First-principles data

crystal	theory	remark	mean Z*_Al [e]	mean Z*_In [e]	mean Z*_O [e]
non-crystalline 95In2O3·5Al2O3	r2SCAN+rVV10	a learned potential made the glass	2.84	3.25	-2.15